Simulation summary

ZnSe2O5 (Pbcn)
functional: r2SCAN
m*_DOS (electrons): 1.8 m₀
effective density of states in the conduction band at 300 K: 6e+19 cm^-3
E_CB2 − E_CB1: 0.39 eV
hole mass: 1.4 m₀
hole density-of-states effective mass: 1.7 m₀
valence band effective density of states Nv at 300 K: 5.8e+19 cm^-3

BaSr2(PO4)2 (R-3m)
functional: r2SCAN
m*_DOS (electrons): 2.2 m₀
effective density of states in the conduction band at 300 K: 8e+19 cm^-3
E_CB2 − E_CB1: 0.00 eV
hole mass: 4.5 m₀
hole density-of-states effective mass: 8.4 m₀
valence band effective density of states Nv at 300 K: 6.1e+20 cm^-3